Formula & Space group & Functional & Hydrostatic pressure coefficient of the energy gap [meV/GPa] & Calculated volume deformation potential of the band gap aV [eV] & Calculated direct band gap deformation potential ∂Eg,dir/∂ln V [eV] & Bulk modulus [GPa] \\
\hline
LiAgGaF5 & C2/c & DFT (r2SCAN) & -35.2 & 1.46 & 1.46 & 41.4 \\